Simulation summary

Calculations on Li3LaI6 (C2/m) with r²SCAN+rVV10 yield a total magnetic moment of 0.00 μB per formula unit.
With GGA-PBE, we obtain for rhombohedral MnScO$_{3}$ (R$\bar{3}$c) (remark: another spin order may be lower) a total magnetic moment of 4.0 μB per formula unit.
With PBEsol+SOC, we obtain for orthorhombic VMg$_{2}$O$_{3}$ (Immm) a total magnetic moment of 0.00 μB per formula unit.
Calculations on orthorhombic BaGe (barium monogermanide) (Cmcm) with r²SCAN+rVV10 yield a total magnetic moment of 0.00 μB per formula unit.
With PBE+U, we obtain for KAgMnF4 (P4/mmm) a total magnetic moment of 0.00 μB per formula unit.
Calculations on orthorhombic CoSr$_{2}$O$_{3}$ (Immm) with r²SCAN+rVV10 (remark: the magnetic order is undecided) yield a total magnetic moment of 1.47 μB per formula unit.
With r²SCAN, we obtain for monoclinic Mo$_{5}$Bi$_{14}$O$_{36}$ (C2) a total magnetic moment of 0.00 μB per formula unit.
Calculations on tetragonal Mg$_{2}$EuGe$_{2}$ (I4/mmm) with GGA-PBEsol (remark: another spin order may be lower) yield a total magnetic moment of 7.02 μB per formula unit.
Calculations on hexagonal Nb$_{2}$Te$_{3}$Se (P$\bar{6}$m2) with r²SCAN+rVV10 yield a total magnetic moment of 1.73 μB per formula unit.
With WC, we obtain for tetragonal Ni$_{2}$PtCoCu$_{4}$ (P4/mmm) (remark: another spin order may be lower) a total magnetic moment of 2.56 μB per formula unit.
Calculations on tetragonal Cu$_{2}$CaSrO$_{4}$ (I4/mmm) with r²SCAN yield a total magnetic moment of 0.00 μB per formula unit.
With GGA-PBE, we obtain for L12 Ru$_{3}$Nb a total magnetic moment of 0.00 μB per formula unit.
Calculations on Ti6N (P-31m) with r²SCAN yield a total magnetic moment of 0.00 μB per formula unit.
Calculations on Mg3Cd2O4(OH)2 (P-3m1) with r²SCAN+rVV10 yield a total magnetic moment of 0.00 μB per formula unit.
With r²SCAN, we obtain for CaC2-type strontium carbide a total magnetic moment of 0.00 μB per formula unit.
With GGA-PBE, we obtain for tetragonal HfGeS (P4/nmm) a total magnetic moment of 0.00 μB per formula unit.
Calculations on hexagonal Bi$_{4}$Hf$_{3}$CsSb (P6/mmm) with r²SCAN yield a total magnetic moment of 0.00 μB per formula unit.
With r²SCAN, we obtain for tetragonal NiLi$_{2}$Ge (I4/mmm) a total magnetic moment of 0.00 μB per formula unit.
With GGA-PBEsol, we obtain for Fe4Co4Ni5 (I4/m) a total magnetic moment of 20.17 μB per formula unit.
With v2-sregTM, we obtain for L12 Pt$_{3}$Cr a total magnetic moment of 2.76 μB per formula unit.
With r²SCAN+rVV10, we obtain for orthorhombic Sn$_{2}$ZrSe$_{4}$ (Pbam) a total magnetic moment of 0.00 μB per formula unit.
With r²SCAN, we obtain for triclinic Fe$_{2}$Mn$_{2}$La$_{4}$O$_{11}$ (P1) a total magnetic moment of 0.00 μB per formula unit.
With GGA-PBEsol, we obtain for Ti5VGa2 (Fmmm) a total magnetic moment of 0.00 μB per formula unit.
Calculations on monoclinic PuNaK$_{2}$Cl$_{6}$ (P2$_{1}$/c) with r²SCAN+U yield a total magnetic moment of 5.0 μB per formula unit.